First-principles data

[r2SCAN+U] SrNiSi2O6 (C2/c, monoclinic), evaluated at temperature T = 300 K: lattice thermal conductivity κL = 6.1 W/(m K), lattice thermal conductivity κ_pure of isotopically pure material = 6.1 W/(m K), lattice thermal conductivity κL for 100 nm grains = 4.3 W/(m K), lattice thermal diffusivity αL = 2.5 mm²/s, heat capacity at constant volume (Cv) = 2.46 MJ/(m³ K), heat-capacity-weighted anharmonic linewidth-to-frequency ratio in percent = 1.5
[r2SCAN+U] BaCoV2O8 (P-3, trigonal), evaluated at temperature T = 300 K: lattice thermal conductivity κL = 2.7 W/(m K), lattice thermal conductivity κ_pure of isotopically pure material = 2.7 W/(m K), lattice thermal conductivity κL for 100 nm grains = 2.2 W/(m K), lattice thermal diffusivity αL = 1.2 mm²/s, heat capacity at constant volume (Cv) = 2.24 MJ/(m³ K), heat-capacity-weighted anharmonic linewidth-to-frequency ratio in percent = 2.5
[r²SCAN] MgSeO4 (Cmcm, orthorhombic), evaluated at temperature T = 600 K: lattice thermal conductivity κL = 4.2 W/(m K), lattice thermal conductivity κ_pure of isotopically pure material = 4.3 W/(m K), lattice thermal conductivity κL for 100 nm grains = 3.6 W/(m K), lattice thermal diffusivity αL = 1.4 mm²/s, heat capacity at constant volume (Cv) = 3.07 MJ/(m³ K), heat-capacity-weighted anharmonic linewidth-to-frequency ratio in percent = 3.9
[r2SCAN+rVV10] RbGaSbH (P3m1, trigonal), evaluated at temperature T = 300 K: a-axis lattice thermal conductivity = 4.1 W/(m K), κ_lat (b axis) = 4.1 W/(m K), c-axis phonon thermal conductivity kph = 2.5 W/(m K)
[r²SCAN] CaBe2N2 (I4/mcm, tetragonal), evaluated at temperature T = 600 K: a-axis lattice thermal conductivity = 10 W/(m K), κ_lat (b axis) = 10 W/(m K), c-axis phonon thermal conductivity kph = 3.6 W/(m K)
[r²SCAN] Cs2LiVO4 (Cmc21, orthorhombic), evaluated at temperature T = 300 K: lattice thermal conductivity κL = 1.0 W/(m K), lattice thermal conductivity κ_pure of isotopically pure material = 1.0 W/(m K), lattice thermal conductivity κL for 100 nm grains = 0.90 W/(m K), lattice thermal diffusivity αL = 0.60 mm²/s, heat capacity at constant volume (Cv) = 1.73 MJ/(m³ K), heat-capacity-weighted anharmonic linewidth-to-frequency ratio in percent = 5.3
[r²SCAN] BaY2F8 (C2/m, monoclinic), evaluated at temperature T = 600 K: lattice thermal conductivity κL = 1.7 W/(m K), lattice thermal conductivity κ_pure of isotopically pure material = 1.7 W/(m K), lattice thermal conductivity κL for 100 nm grains = 1.6 W/(m K), lattice thermal diffusivity αL = 0.58 mm²/s, heat capacity at constant volume (Cv) = 2.86 MJ/(m³ K), heat-capacity-weighted anharmonic linewidth-to-frequency ratio in percent = 7.8
[r2SCAN+U] NiPdGaF6 (C2/c), at 300 K: a-axis lattice thermal conductivity = 3.8 W/(m K), κ_lat (b axis) = 4.0 W/(m K), c-axis phonon thermal conductivity kph = 1.4 W/(m K)
[r²SCAN] lacroixite (NaAl(PO4)F), evaluated at temperature T = 600 K: a-axis lattice thermal conductivity = 3.1 W/(m K), κ_lat (b axis) = 3.5 W/(m K), c-axis phonon thermal conductivity kph = 3.0 W/(m K)
[r²SCAN] Be2SnSiAs4 (I-4, tetragonal), evaluated at temperature T = 600 K: lattice thermal conductivity κL = 15 W/(m K), lattice thermal conductivity κ_pure of isotopically pure material = 16 W/(m K), lattice thermal conductivity κL for 100 nm grains = 6.7 W/(m K), lattice thermal diffusivity αL = 7.9 mm²/s, heat capacity at constant volume (Cv) = 1.93 MJ/(m³ K), heat-capacity-weighted anharmonic linewidth-to-frequency ratio in percent = 1.1
[r²SCAN] MnPd2 (Pnma, orthorhombic), evaluated at temperature T = 600 K (remark: metallic, and in good metals electrons carry most of the heat; the lattice part leaves out scattering by electrons, so may be too high): a-axis lattice thermal conductivity = 2.3 W/(m K), κ_lat (b axis) = 2.1 W/(m K), c-axis phonon thermal conductivity kph = 2.1 W/(m K)
[r²SCAN] BeSnP2 (I-42d, tetragonal), evaluated at temperature T = 300 K: a-axis lattice thermal conductivity = 37 W/(m K), κ_lat (b axis) = 37 W/(m K), c-axis phonon thermal conductivity kph = 33 W/(m K)
[r²SCAN] CaAl2Ge2O8 (P-3, trigonal), evaluated at temperature T = 300 K: lattice thermal conductivity κL = 6.4 W/(m K), lattice thermal conductivity κ_pure of isotopically pure material = 6.4 W/(m K), lattice thermal conductivity κL for 100 nm grains = 4.2 W/(m K), lattice thermal diffusivity αL = 3.0 mm²/s, heat capacity at constant volume (Cv) = 2.11 MJ/(m³ K), heat-capacity-weighted anharmonic linewidth-to-frequency ratio in percent = 1.8
[r2SCAN+rVV10] GePO3F (P21/c, monoclinic), evaluated at temperature T = 300 K: lattice thermal conductivity κL = 1.7 W/(m K), lattice thermal conductivity κ_pure of isotopically pure material = 1.7 W/(m K), lattice thermal conductivity κL for 100 nm grains = 1.5 W/(m K), lattice thermal diffusivity αL = 0.86 mm²/s, heat capacity at constant volume (Cv) = 2.02 MJ/(m³ K), heat-capacity-weighted anharmonic linewidth-to-frequency ratio in percent = 3.3
[r²SCAN] Cm6HfO12 (R-3, rhombohedral), evaluated at temperature T = 300 K: lattice thermal conductivity κL = 5.5 W/(m K), lattice thermal conductivity κ_pure of isotopically pure material = 5.5 W/(m K), lattice thermal conductivity κL for 100 nm grains = 3.2 W/(m K), lattice thermal diffusivity αL = 2.3 mm²/s, heat capacity at constant volume (Cv) = 2.41 MJ/(m³ K), heat-capacity-weighted anharmonic linewidth-to-frequency ratio in percent = 2.2
[r²SCAN] CuSc5S8 (F-43m, cubic), evaluated at temperature T = 600 K: lattice thermal conductivity κL = 2.1 W/(m K), lattice thermal conductivity κ_pure of isotopically pure material = 2.2 W/(m K), lattice thermal conductivity κL for 100 nm grains = 1.6 W/(m K), lattice thermal diffusivity αL = 1.1 mm²/s, heat capacity at constant volume (Cv) = 1.91 MJ/(m³ K), heat-capacity-weighted anharmonic linewidth-to-frequency ratio in percent = 4.7
[r2SCAN+U] CaNiPt3O8 (R-3m, rhombohedral), evaluated at temperature T = 600 K: a-axis lattice thermal conductivity = 14 W/(m K), κ_lat (b axis) = 14 W/(m K), c-axis phonon thermal conductivity kph = 2.1 W/(m K)
[r²SCAN] NiFeS4 (P21/c), at 300 K: lattice thermal conductivity κL = 18 W/(m K), lattice thermal conductivity κ_pure of isotopically pure material = 18 W/(m K), lattice thermal conductivity κL for 100 nm grains = 11 W/(m K), lattice thermal diffusivity αL = 7.1 mm²/s, heat capacity at constant volume (Cv) = 2.48 MJ/(m³ K), heat-capacity-weighted anharmonic linewidth-to-frequency ratio in percent = 0.44
[r2SCAN+rVV10] CsGdCdTe3 (Cmcm, orthorhombic), evaluated at temperature T = 300 K: a-axis lattice thermal conductivity = 1.5 W/(m K), κ_lat (b axis) = 0.45 W/(m K), c-axis phonon thermal conductivity kph = 1.0 W/(m K)
[r2SCAN+rVV10] Y4OsBr4 (C2/c, monoclinic), evaluated at temperature T = 300 K: a-axis lattice thermal conductivity = 1.2 W/(m K), κ_lat (b axis) = 1.2 W/(m K), c-axis phonon thermal conductivity kph = 2.8 W/(m K)
[r2SCAN+rVV10] MgCdTeSe (Cc), at 300 K: a-axis lattice thermal conductivity = 4.7 W/(m K), κ_lat (b axis) = 3.8 W/(m K), c-axis phonon thermal conductivity kph = 4.3 W/(m K)
[r²SCAN] NaGaSi2O6 (C2/c), at 300 K: a-axis lattice thermal conductivity = 5.6 W/(m K), κ_lat (b axis) = 5.8 W/(m K), c-axis phonon thermal conductivity kph = 8.9 W/(m K)
[r2SCAN+rVV10] HgGa4Sb4Te (R3m, rhombohedral), evaluated at temperature T = 600 K: lattice thermal conductivity κL = 1.4 W/(m K), lattice thermal conductivity κ_pure of isotopically pure material = 1.4 W/(m K), lattice thermal conductivity κL for 100 nm grains = 1.2 W/(m K), lattice thermal diffusivity αL = 0.98 mm²/s, heat capacity at constant volume (Cv) = 1.39 MJ/(m³ K), heat-capacity-weighted anharmonic linewidth-to-frequency ratio in percent = 7.1
[r2SCAN+rVV10] ScSbSe3 (R3m), at 600 K: lattice thermal conductivity κL = 1.6 W/(m K), lattice thermal conductivity κ_pure of isotopically pure material = 1.6 W/(m K), lattice thermal conductivity κL for 100 nm grains = 1.2 W/(m K), lattice thermal diffusivity αL = 0.97 mm²/s, heat capacity at constant volume (Cv) = 1.61 MJ/(m³ K), heat-capacity-weighted anharmonic linewidth-to-frequency ratio in percent = 5.9